First-principles data

| Crystal | Space group | Method | Result |
|---|---|---|---|
| CaPdNpO6 | P-31c | r²SCAN | net magnetization 0.11 μ_B/atom |
| Ti2O(PO4)2·H2O | P21 | HSE | calculated direct band gap 4.71 eV; calculated Eg (with SOC) 4.66 eV |